DFT results

Within SevenNet-0 (machine-learned potential), MgBi2O6 [P-31m, No. 162] is found to have a lowest ω_opt(Γ) (< 0 if imaginary) of 41.96 cm⁻¹.
Within PET-MAD-S 1.6 (machine-learned potential), B20 RuGe [P2_13, No. 198] is found to have a lowest ω_opt(Γ) (< 0 if imaginary) of 101.0 cm⁻¹.